* melt-quenched amorphous Ni56Ir28P16 (at.%): r2SCAN (remark: a learned potential made the glass) harmonic heat capacity (100 K) 0.156 J/(g K), harmonic heat capacity (150 K) 0.202 J/(g K), harmonic heat capacity (200 K) 0.227 J/(g K), harmonic heat capacity (250 K) 0.241 J/(g K), harmonic heat capacity (300 K) 0.250 J/(g K), harmonic heat capacity (400 K) 0.259 J/(g K)
* glassy Si0.57B0.43O1.37N0.28: r2SCAN+rVV10 (remark: a learned potential made the glass) harmonic heat capacity (500 K) 1.06 J/(g K), harmonic heat capacity (600 K) 1.14 J/(g K)